Computed values

## TeO$_2$ (Aea2)
r²SCAN+rVV10 results
volume of the unit cell: 168.2 Å³
number of atoms in the cell: 12